Computed values

Calculations on Cd(H2PO3)2·H2O (P-1, #2) with r2SCAN+rVV10 and r2SCAN yield an electron polaron coupling constant α of 4.63, a conduction-band polaron binding energy of 280 meV, a m*_pol (electron) of 5.3 m_e, a Fröhlich α (holes) of 7.16 and an effective LO phonon energy ħω_LO of 57 meV. Calculations on a random alloy of Ni0.746Al0.254 (Fm-3m) with r²SCAN yield an enthalpy of formation of -0.29 eV per atom. With r²SCAN, we obtain for Mo2Ba4Na2O11 (Amm2, #38) a zz component of the Ba electric-field-gradient tensor in its principal axis system of -7.33 ×10²¹ V/m², an electric field gradient asymmetry η at the barium nucleus of 0.75, an absolute value of eQV_zz/h at the barium nucleus of 41.8 MHz and a highest-frequency Ba NQR line of 22.8 MHz. With r²SCAN, we obtain for the (110) facet of tetragonal Ni2BaP4 (terminated by half a layer of Ba over 2 P) a vacuum work function of 2.82 eV. Calculations on Ba2SmInTe5 (Cmc21) with r2SCAN+rVV10 yield a b-axis hole effective mass of 0.36 m_e, a hole effective mass along the a axis of 1.5 m_e and a hole effective mass along the c axis of 2.0 m_e. With r²SCAN, we obtain for Al8InSr5 (R-3m, #166) (remark: metallic, and in good metals electrons carry most of the heat) a K/μ of 1.41, a v_l of 4.98 km/s, a transverse sound velocity of 3.01 km/s, a Debye velocity of 3.33 km/s, a Debye temp. of 336 K and a κ_L,min of 0.70 W/m·K. With r2SCAN+rVV10, we obtain for NaPuTeSe (R3m) a Pu-site μ_spin magnitude (incl. SOC) of 4.68 μB and a net spin moment with SOC of 4.86 μB per formula unit. With r2SCAN with HSE06 band edges, we obtain for IrY3O6 (R-3, #148) (remark: only lower bounds) a p-type pinning energy E_pin(p) − E_VBM of -1.20 eV and an n-type pinning energy below the conduction band minimum of 2.70 eV. With r2SCAN+rVV10, we obtain for an Os(0001) contact to 1L SnS2 (remark: the sheet didn't stay whole) a rigid work of separation of 7.07 J m-2, an interface distance d of 1.72 angstrom, a contact work function of 5.41 eV and a vacuum level (VL) shift due to the added sheet of 0.294 eV. Calculations on Ga4Sr3Ge2 (C2/m, #12) with r²SCAN yield an occupation n_4s per Ga atom of 1.1, an occupied Ga 4s band center relative to the Fermi level of -7.08 eV, an occupation n_4p per Ga atom of 2.6, an occupied Ga 4p band center relative to the Fermi level of -2.79 eV, an occupation n_4s per Ge atom of 1.3 and an occupied Ge 4s band center relative to the Fermi level of -9.09 eV. Calculations on Gd2IrO5 (P42/m) with r²SCAN yield a calculated E_gap of 0.00 eV. Calculations on AlGa2RuBa (P4/mmm, #123) with r²SCAN yield a volume per atom of 22.5 A^3/atom. Calculations on In2Ni (Fddd, #70) with r²SCAN yield a zz component of the Ni electric-field-gradient tensor in its principal axis system of -2.23 ×10²¹ V/m², an electric field gradient asymmetry η at the nickel nucleus of 0.23, an absolute value of eQV_zz/h at the nickel nucleus of 8.74 MHz and a highest-frequency Ni NQR line of 4.41 MHz. With MACE-MPA-0 (machine-learned potential), we obtain for Al2IrCu3Ta2 (P4mm, #99) a lowest Γ-point phonon frequency excluding acoustic modes (imaginary reported as negative) of 59.34 cm-1. With r2SCAN with HSE06 band edges, we obtain for hydrogen in an interstitial position in WZnSr2O6 (P21/c, #14) (remark: The perfect crystal gains by a distortion that a defect or a carrier set off in another calculation, so it is probably unstable at 0 K, and these numbers are for the undistorted form) a (0/+) CTL above the VBM of 3.66 eV and a (0/+) CTL below the CBM of 0.92 eV. With HSE, we obtain for C2H12Br4HgN2O (P21/m, #11) a calculated direct band gap of 3.59 eV, a calculated electronic band gap E_g with SOC included of 3.48 eV and a calculated minimum direct band gap with spin-orbit coupling of 3.48 eV.